Q: What does r2SCAN+rVV10 give for CsAgUTe₃ (cesium silver uranium telluride) (space group Cmcm, No. 63) (at 300 kelvin)?
A: The phonon thermal conductivity along the a axis is 1.7 W m⁻¹ K⁻¹, the κ_L along b is 0.55 W m⁻¹ K⁻¹ and the phonon thermal conductivity parallel to c is 1.6 W m⁻¹ K⁻¹.

Task: estimate the DFT-r2SCAN result for Bi2PdO4 (space group P4/ncc) (at 300 K).
Answer: phonon thermal conductivity along the a axis 4.9 W m⁻¹ K⁻¹, κ_L along b 4.9 W m⁻¹ K⁻¹ and phonon thermal conductivity parallel to c 5.7 W m⁻¹ K⁻¹

Q: What does r2SCAN+U give for Sr₂FeAlO₆ (strontium iron aluminum oxide) (space group P4/mmm, No. 123) (at 600 kelvin) (remark: metallic, and in good metals electrons carry most of the heat; the lattice part leaves out scattering by electrons, so may be too high)?
A: The phonon thermal conductivity along the a axis is 4.1 W m⁻¹ K⁻¹, the κ_L along b is 4.1 W m⁻¹ K⁻¹ and the phonon thermal conductivity parallel to c is 3.2 W m⁻¹ K⁻¹.

Task: estimate the DFT-r2SCAN result for Sr₂Hf₃O₈ (strontium hafnium oxide) (space group C2/m, No. 12) (at 600 kelvin).
Answer: phonon thermal conductivity along the a axis 2.7 W m⁻¹ K⁻¹, κ_L along b 3.7 W m⁻¹ K⁻¹ and phonon thermal conductivity parallel to c 4.2 W m⁻¹ K⁻¹

Q: What does r2SCAN+rVV10 give for Ca₄SbNTe (space group Cmcm, No. 63) (at 600 kelvin)?
A: The phonon thermal conductivity is 2.0 W m⁻¹ K⁻¹, the isotopically pure lattice thermal conductivity is 2.0 W m⁻¹ K⁻¹, the κ_ph with boundary scattering for 100 nm grains is 1.5 W m⁻¹ K⁻¹, the lattice thermal diffusivity is 1.3 mm²/s, the heat capacity at constant volume (C_v) is 1.57 MJ/(m³ K) and the heat-capacity-weighted anharmonic linewidth (% of frequency) is 4.7.

Task: estimate the DFT-r2SCAN result for Cu4ZnFeGe2S8 (space group Amm2) (at 300 K).
Answer: phonon thermal conductivity 8.9 W m⁻¹ K⁻¹, isotopically pure lattice thermal conductivity 9.0 W m⁻¹ K⁻¹, κ_ph with boundary scattering for 100 nm grains 3.7 W m⁻¹ K⁻¹, lattice thermal diffusivity 4.4 mm²/s, heat capacity at constant volume (C_v) 2.02 MJ/(m³ K) and heat-capacity-weighted anharmonic linewidth (% of frequency) 2.4

Q: What does r2SCAN+U give for Sr₈Fe₂Ru₂O₁₃ (strontium iron ruthenium oxide) (space group C2/m, No. 12) (at 300 kelvin)?
A: The phonon thermal conductivity along the a axis is 3.5 W m⁻¹ K⁻¹, the κ_L along b is 3.9 W m⁻¹ K⁻¹ and the phonon thermal conductivity parallel to c is 3.9 W m⁻¹ K⁻¹.

Task: estimate the r2SCAN+U result for MnSO4 (space group Cmcm) (at 300 K).
Answer: phonon thermal conductivity along the a axis 5.0 W m⁻¹ K⁻¹, κ_L along b 3.1 W m⁻¹ K⁻¹ and phonon thermal conductivity parallel to c 3.6 W m⁻¹ K⁻¹

Task: estimate the DFT-r2SCAN result for Cu₂HgSiSe₃S (space group Cm, No. 8) (at 300 kelvin).
Answer: phonon thermal conductivity 1.2 W m⁻¹ K⁻¹, isotopically pure lattice thermal conductivity 1.3 W m⁻¹ K⁻¹, κ_ph with boundary scattering for 100 nm grains 0.80 W m⁻¹ K⁻¹, lattice thermal diffusivity 0.70 mm²/s, heat capacity at constant volume (C_v) 1.77 MJ/(m³ K) and heat-capacity-weighted anharmonic linewidth (% of frequency) 4.1

Q: What does r2SCAN+U give for Sr₆MnIn(BO₃)₆ (space group P-1, No. 2) (at 600 kelvin)?
A: The phonon thermal conductivity is 1.5 W m⁻¹ K⁻¹, the isotopically pure lattice thermal conductivity is 1.5 W m⁻¹ K⁻¹, the κ_ph with boundary scattering for 100 nm grains is 1.3 W m⁻¹ K⁻¹, the lattice thermal diffusivity is 0.49 mm²/s, the heat capacity at constant volume (C_v) is 2.97 MJ/(m³ K) and the heat-capacity-weighted anharmonic linewidth (% of frequency) is 5.2.

Task: estimate the DFT-r2SCAN result for calcium tellurate (space group Pbcn, No. 60) (at 300 kelvin).
Answer: phonon thermal conductivity 5.6 W m⁻¹ K⁻¹, isotopically pure lattice thermal conductivity 5.7 W m⁻¹ K⁻¹, κ_ph with boundary scattering for 100 nm grains 3.5 W m⁻¹ K⁻¹, lattice thermal diffusivity 2.5 mm²/s, heat capacity at constant volume (C_v) 2.22 MJ/(m³ K) and heat-capacity-weighted anharmonic linewidth (% of frequency) 1.5

Task: estimate the DFT-r2SCAN result for gallium vanadate (space group Cmcm, No. 63) (at 600 kelvin).
Answer: phonon thermal conductivity 6.0 W m⁻¹ K⁻¹, isotopically pure lattice thermal conductivity 6.1 W m⁻¹ K⁻¹, κ_ph with boundary scattering for 100 nm grains 4.5 W m⁻¹ K⁻¹, lattice thermal diffusivity 1.9 mm²/s, heat capacity at constant volume (C_v) 3.26 MJ/(m³ K) and heat-capacity-weighted anharmonic linewidth (% of frequency) 3.7